Computed values

Compound, Symmetry, Theory, Electronic density of states at the Fermi level N(EF) [per eV per atom]
tetragonal Au3Ba2Bi4Ca, P-4m2, r²SCAN+rVV10, 0.15
Bi3OTe3, P63/m, r²SCAN+rVV10, 0.17
orthorhombic AgAu3Ba3, Imm2, r2SCAN meta-GGA, 0.65
orthorhombic MoNbW2, Immm, r2SCAN meta-GGA, 0.40
orthorhombic iron dinitride, Pnnm, r2SCAN meta-GGA, 0.22
orthorhombic Eu2O4Sn, Pbam, r2SCAN meta-GGA, 0.53
cubic AgAuLaY, F-43m, r2SCAN meta-GGA, 0.61
rhombohedral La8S3SiTe4, R-3m, r²SCAN+rVV10, 0.47
Na2InNpSe4, P2/m, r²SCAN+rVV10, 0.14
tetragonal FeSiSm, P4/nmm, r2SCAN meta-GGA, 0.68
cubic thorium, Im-3m, r2SCAN meta-GGA, 1.40
monoclinic C3Ge3Nb4Ti2, C2/c, r2SCAN meta-GGA, 0.49
tetragonal Au4BiSn3Sr2, P-4m2, r2SCAN meta-GGA, 0.38
BaThTe4, C2/m, r²SCAN+rVV10, 0.086
orthorhombic CrPW, Pnma, r2SCAN meta-GGA, 0.56
SrCaAu4, P6/mmm, r2SCAN meta-GGA, 0.29
trigonal KS8Ti6, P-3, r2SCAN meta-GGA, 0.44
Sr3Au8In3, C2/m, r2SCAN meta-GGA, 0.41
monoclinic Ge2Pt3Si2, C2/m, r2SCAN meta-GGA, 0.25
triclinic Ir6Ni2Ru3, P-1, r2SCAN meta-GGA, 1.03
orthorhombic Ni2SnY2, Immm, r2SCAN meta-GGA, 0.67
Ba2InZrTe5, Cmc21, r²SCAN+rVV10, 0.21
tetragonal Al5CuNi2Ti2, P4/mbm, r2SCAN meta-GGA, 0.33
Sc2GaAlC, P4/mmm, r2SCAN meta-GGA, 0.12